First-principles data

crystal	space group	theory	energy difference ΔE with respect to the I-4 ordered configuration [meV per atom]
orthorhombic Li2TlGaSe4	Fmm2	PBEsol	8.126